Calculated properties

rutile TiO2 in P42/mnm, O vacancy by r2SCAN with HSE06 band edges (remark: further charges may be stable) -> zero-phonon line energy E$_{ZPL}$ for capture of a hole by the defect with charge +1 3.16 eV, lattice relaxation energy for hole capture by the +1 charge state 0.65 eV, avg. phonon energy (h⁺ capture at q = +1) 81 meV, lower bound on the Huang–Rhys factor S for hole capture in charge state +1 8.0, classical activation energy for non-radiative capture of a hole by the defect with charge +1 2.44 eV, E$_{em}$ (radiative h⁺ capture, initial charge +1) 2.52 eV
ScCuBaTe$_{3}$ in #63 by r2SCAN+rVV10 -> conduction-band effective mass 0.59 m₀
AuCuLa$_{2}$ in #31 by r2SCAN -> plasma frequency 2.41 eV, root-mean-square Fermi velocity 3.38 ×10⁵ m/s, ρ$_{0}$ × λ 31.8 ×10⁻¹⁶ Ω m², smallest intraband plasma frequency 2.10 eV, Drude plasma energy (maximum over directions) 2.56 eV, ρλ along the most favorable axis 29.5 ×10⁻¹⁶ Ω m²
SnGaCaSr in #38 by r2SCAN -> elastic tensor component C$_{11}$ 87.2 GPa, elastic tensor component C$_{12}$ 18.7 GPa, elastic tensor component C$_{13}$ 17.8 GPa, elastic tensor component C$_{22}$ 70.9 GPa, elastic tensor component C$_{23}$ 19.4 GPa, elastic tensor component C$_{33}$ 73.1 GPa
Ag$_{2}$BaSiS$_{3}$Se in #1 by MACE-MPA-0 (machine-learned potential) -> incompressibility 37 GPa
Rh$_{6}$RuV$_{3}$ in #11 by r2SCAN -> site-resolved magnetic moment (Ru) -0.17 Bohr magnetons
SnCuEr$_{3}$S$_{7}$ in #173, Cu-site Mg, at the chemical potential limit most favorable to the defect by r2SCAN with HSE06 band edges (remark: further charges may be stable) -> formation energy (E$_{F}$ = E$_{g}$/2) 0.96 eV
Cr$_{4}$N in #65, pressure: 2.5 GPa by HSE06 -> lowest ω$_{opt}$(Γ) (< 0 if imaginary) -189.7 cm⁻¹
GaZrSc$_{2}$C in #123 by PBEsol -> electronic density of states near the Fermi level (within about 0.2 eV) 0.393 states/eV per atom, arithmetic mean of the Voigt and Reuss shear moduli 94.69 GPa, modulus of elasticity (Hill average) 225.4 GPa, stiffness matrix element C11 265.8 GPa, stiffness matrix element C12 40.06 GPa, stiffness matrix element C13 42.42 GPa
NpSr$_{2}$NaO$_{6}$ in #14 by r2SCAN shifted to the HSE06 gap -> refractive index in the long-wavelength limit 1.95, ε$_{inf}$ 3.82, index of refraction at 589 nm 2.01, zero-frequency electronic birefringence Δn(0) 0.020, Δn(589 nm) 0.022, Abbe number (ν$_{d}$) 23
Zn$_{2}$As$_{2}$O$_{7}$ in #15, Zn vacancy defect, 8f site at (0.18, 0.31, 0.71) by r2SCAN with HSE06 band edges -> emission FWHM at 300 K for electron capture in charge state -1 0.75 eV
Ca2Mg2GeSi in P4mm by r2SCAN -> square root of the c-axis mean-square displacement (MSD) of Ca at 298 K 0.100 Å, √⟨u_⊥c²⟩ of Ca at 298 K 0.111 Å, square root of the c-axis mean-square displacement (MSD) of Mg at 298 K 0.102 Å, √⟨u_⊥c²⟩ of Mg at 298 K 0.093 Å, square root of the c-axis mean-square displacement (MSD) of Ge at 298 K 0.092 Å, √⟨u_⊥c²⟩ of Ge at 298 K 0.092 Å
Rb2KInF6 in I4/m by r2SCAN -> average Bader volume per Rb atom 27.2 Å³, average Bader volume per K atom 18.3 Å³, average Bader volume per In atom 11.0 Å³, average Bader volume per F atom 17.2 Å³
GaMn$_{2}$ in #62 by r2SCAN -> elastic tensor component C$_{44}$ 89.8 GPa, elastic tensor component C$_{55}$ 27.0 GPa, elastic tensor component C$_{66}$ 72.5 GPa
CsCd4P2As in P4/mmm by r2SCAN (remark: without LO-TO splitting) -> highest-frequency Γ mode without LO–TO splitting 258 cm⁻¹
B2 CoSi, -1% [111] uniaxial strain by PBEsol+DMFT -> computed energy gap 0.00 eV
ScBa$_{2}$AsO$_{6}$ in #225, 600 K by r2SCAN -> 50% quantile of the κ$_{L}$-weighted phonon frequency distribution for a 100 nm grain size 86 cm⁻¹, 90% quantile of the κ$_{L}$-weighted phonon frequency distribution for a 100 nm grain size 278 cm⁻¹
MnBi$_{6}$Te$_{10}$ in #166 by r2SCAN+rVV10 -> m$_{e}$* (∥ ab) 0.17 m₀, electron effective mass m$_{e}$* along the c direction 3.4 m₀
HgCuSeBr in #51, Br-site O, 2e site (0.25, 0, 0.49) by r2SCAN+rVV10 with HSE06 band edges (remark: further charges may be stable) -> no. of unpaired e⁻ (charge 0) 1, no. of unpaired e⁻ (charge -1) 0.00
Na$_{2}$H$_{2}$P$_{2}$O$_{7}$ in #70 by HSE06 -> computed minimum direct band gap 7.28 eV, bandgap calculated with spin–orbit coupling (SOC) 7.20 eV
a-B$_{2}$O$_{3}$-SiO$_{2}$ (39.9 mol% B$_{2}$O$_{3}$, balance SiO$_{2}$) by r2SCAN+rVV10 (remark: a learned potential made the glass) -> average Born effective charge of B 2.21 e, average Born effective charge of O -1.55 e, average Born effective charge of Si 3.26 e
In$_{3}$Se$_{2}$ in #166 by r2SCAN -> lattice parameter a 4.112 Å, lattice parameter c 27.63 Å, density 6.186 g/cc, nearest-neighbor distance averaged over all atoms 2.886 Å
BaSr4Au2O8 in I4/mmm by GW (G0W0@r2SCAN) -> computed energy gap 3.35 eV
K$_{3}$SH in #221 by HSE06 -> computed energy gap 4.06 eV